compound; space group; theory; result
LaNiPtGa2; P4/nmm; r2SCAN meta-GGA; "n(La 5d) per atom summed over filled states 2.2; mean energy of the filled lanthanum 5d states measured from the Fermi level -2.63 eV; n(La 4f) per atom summed over filled states 0.2; mean energy of the filled lanthanum 4f states measured from the Fermi level -1.72 eV; n(Ni 3d) per atom summed over filled states 8.9; mean energy of the filled nickel 3d states measured from the Fermi level -1.78 eV"
orthorhombic Pt3Rh3Np2; Pmmm; r2SCAN meta-GGA; "n(Pt 5d) per atom summed over filled states 8.8; mean energy of the filled platinum 5d states measured from the Fermi level -3.48 eV"
tetragonal IrNbSr; P4/nmm; r2SCAN meta-GGA; "n(Nb 4d) per atom summed over filled states 4.4; mean energy of the filled niobium 4d states measured from the Fermi level -2.66 eV; n(Ir 5d) per atom summed over filled states 8.0; mean energy of the filled iridium 5d states measured from the Fermi level -3.24 eV"
orthorhombic C; Immm; r²SCAN+rVV10; "n(C 2p) per atom summed over filled states 2.9; carbon 2p band centre (filled states only, valence band top at zero) -6.34 eV"
HfTi6Nb; Amm2; r2SCAN meta-GGA; "n(Hf 5d) per atom summed over filled states 3.3; mean energy of the filled hafnium 5d states measured from the Fermi level -1.55 eV; n(Ti 3d) per atom summed over filled states 2.9; mean energy of the filled titanium 3d states measured from the Fermi level -1.25 eV; n(Nb 4d) per atom summed over filled states 4.6; mean energy of the filled niobium 4d states measured from the Fermi level -1.60 eV"
monoclinic PON3H6; P2_1/c; r²SCAN+rVV10; "n(H 1s) per atom summed over filled states 0.5; hydrogen 1s band centre (filled states only, valence band top at zero) -6.45 eV"
orthorhombic GaCu2HoSr2O7; Ima2; r²SCAN+U; "n(Ga 4p) per atom summed over filled states 0.8; gallium 4p band centre (filled states only, valence band top at zero) -3.28 eV; n(O 2p) per atom summed over filled states 5.1; oxygen 2p band centre (filled states only, valence band top at zero) -2.52 eV"
orthorhombic Ga5Ni6Mn; Cmmm; r2SCAN meta-GGA; "n(Mn 3d) per atom summed over filled states 5.6; mean energy of the filled manganese 3d states measured from the Fermi level -3.09 eV; n(Ni 3d) per atom summed over filled states 8.9; mean energy of the filled nickel 3d states measured from the Fermi level -2.18 eV; n(Ga 4s) per atom summed over filled states 1.1; mean energy of the filled gallium 4s states measured from the Fermi level -7.77 eV"
triclinic C22H40N6NiO2; P-1; r²SCAN+rVV10; "n(C 2p) per atom summed over filled states 2.8; carbon 2p band centre (filled states only, valence band top at zero) -6.13 eV; n(O 2p) per atom summed over filled states 4.7; oxygen 2p band centre (filled states only, valence band top at zero) -5.14 eV"
monoclinic SnCr2GeO8; C2/m; r²SCAN+U; "n(Ge 4s) per atom summed over filled states 0.6; germanium 4s band centre (filled states only, valence band top at zero) -8.50 eV; n(Ge 4p) per atom summed over filled states 0.9; germanium 4p band centre (filled states only, valence band top at zero) -5.43 eV; n(O 2p) per atom summed over filled states 4.9; oxygen 2p band centre (filled states only, valence band top at zero) -3.43 eV"
panichiite (N2H8SnCl6); -; r²SCAN+rVV10; "n(N 2p) per atom summed over filled states 4.2; nitrogen 2p band centre (filled states only, valence band top at zero) -7.59 eV; n(H 1s) per atom summed over filled states 0.4; hydrogen 1s band centre (filled states only, valence band top at zero) -7.59 eV; n(Sn 5s) per atom summed over filled states 1.1; tin 5s band centre (filled states only, valence band top at zero) -7.88 eV"
CaLa2Bi3; Immm; r²SCAN+rVV10; "n(La 5d) per atom summed over filled states 2.0; n(La 4f) per atom summed over filled states 0.1; mean energy of the filled lanthanum 4f states measured from the Fermi level -0.63 eV; n(Bi 6s) per atom summed over filled states 1.7; mean energy of the filled bismuth 6s states measured from the Fermi level -9.75 eV; n(Bi 6p) per atom summed over filled states 4.0"